Calculations on Pt5Ge in C2/m with DFT (PBEsol) yield a lattice constant a of 4.406 Å, a unit-cell parameter b of 9.546 Å, a lattice parameter c of 4.436 Å, a density ρ of 19.19 g/cm^3, an average nearest-neighbor distance ⟨d_NN⟩ of 2.680 Å and a conventional unit cell angle β of 103.5 degrees.
With r2SCAN meta-GGA, we obtain for Ti2Nb3 in R-3m (remark: doubtful) a phonon resistivity ρ_ph perpendicular to c at room temperature of 64.01 micro-ohm cm, a phonon-limited resistivity along the c axis at room temperature of 77.24 micro-ohm cm, an electron-phonon coupling constant λ of 1.308 and an electronic MFP λ_e (T = 300 K) of 1.372 nm.
Calculations on La2Pt4ZnAl3 in P-4m2 with r2SCAN meta-GGA yield an optical absorption per unit volume of a small spherical particle in water between 400 and 700 nm of 24 μm²/μm³ and an optical absorption per unit volume of a small spherical particle in water between 700 and 1350 nm of 6.0 μm²/μm³.
With r2SCAN meta-GGA, we obtain for BaInGa2Sn in Imm2 a number of electrons in occupied 5p states per Ba atom of 5.9, a barium 5p band centre (filled states only, Fermi level at zero) of -14.44 eV, a number of electrons in occupied 5s states per In atom of 1.2, an indium 5s band centre (filled states only, Fermi level at zero) of -5.76 eV, a number of electrons in occupied 5p states per In atom of 2.1 and an indium 5p band centre (filled states only, Fermi level at zero) of -3.70 eV.
Calculations on barium titanium trisulfide in Pnma with r2SCAN meta-GGA yield an electron band mass of 0.32 m0.
Calculations on amorphous Si22.5O55.8Na21.7 with r2SCAN+rVV10 (remark: a learned potential made the glass) yield a mean Born charge of Na of 1.05 e, a mean Born charge of O of -1.58 e and a mean Born charge of Si of 2.90 e.
Calculations on Ir3Au in I4/mmm with MACE-MPA-0 (machine-learned potential) yield an E_form of 0.4 eV/atom.
Calculations on ZrRuSb in F-43m with r2SCAN meta-GGA yield a pressure dependence ∂ν_i/∂P of the highest-frequency vibration of 2.4 cm-1/GPa, a Grüneisen parameter γ_i of the highest-wavenumber mode of 1.94, a lowest mode gamma of vibrations at 50 cm-1 or higher of 1.94 and a bulk modulus (K) of 147 GPa.